DFT results

* SnBaF6 in R-3, rhombohedral, Nb_{Sn}: r²SCAN with HSE06 band edges number of unpaired electrons in the +1 charge state 0.00, number of unpaired electrons in the 0 charge state 1, number of unpaired electrons in the -1 charge state 0.00
* YBiO3 in Pnma, Fe on Y's site: r²SCAN with HSE06 band edges (remark: further charges may be stable) number of unpaired electrons in the +1 charge state 4, number of unpaired electrons in the 0 charge state 5, number of unpaired electrons in the -1 charge state 4
* Si2CN4 in Aea2, orthorhombic, Ta_{C}: r²SCAN with HSE06 band edges (remark: further charges may be stable) number of unpaired electrons in the +1 charge state 0.00, number of unpaired electrons in the 0 charge state 1, number of unpaired electrons in the -1 charge state 0.00, number of unpaired electrons in the -3 charge state 0.00
* scheelite-type BaMoO4 in I41/a, V on Mo's site: r²SCAN with HSE06 band edges number of unpaired electrons in the +2 charge state 1, number of unpaired electrons in the +1 charge state 0.00, number of unpaired electrons in the 0 charge state 1, number of unpaired electrons in the -1 charge state 0.00
* MoY6O12 in R-3, rhombohedral, Nb_{Mo}: r²SCAN with HSE06 band edges number of unpaired electrons in the +1 charge state 0.00, number of unpaired electrons in the 0 charge state 1, number of unpaired electrons in the -1 charge state 0.00
* ordered Ga0.5Al0.5Sb in P-4m2, tetragonal, Sb_{Ga}: r²SCAN+rVV10 with HSE06 band edges number of unpaired electrons in the +2 charge state 0.00, number of unpaired electrons in the +1 charge state 1, number of unpaired electrons in the 0 charge state 0.00
* WO3 in P21/c, monoclinic, W_{i}: r²SCAN with HSE06 band edges number of unpaired electrons in the +6 charge state 0.00, number of unpaired electrons in the +5 charge state 1
* orthorhombic LaYO3 in Pnma, Y vacancy: r²SCAN with HSE06 band edges number of unpaired electrons in the +3 charge state 0.00, number of unpaired electrons in the +2 charge state 1, number of unpaired electrons in the +1 charge state 0.00, number of unpaired electrons in the -3 charge state 0.00